## TiNbCu<sub>2</sub>Si<sub>4</sub> [P4mm]
PET-OMAD-S (machine-learned potential) results
minimum optical phonon frequency ω<sub>min</sub> at the Γ point (imaginary modes negative): 135.8 cm⁻¹

## SrCdAsI [R-3m], biaxial ε<sub>∥</sub> = -1%, (0001) plane
HSE06+D3(BJ) results
minimum optical phonon frequency ω<sub>min</sub> at the Γ point (imaginary modes negative): 32.39 cm⁻¹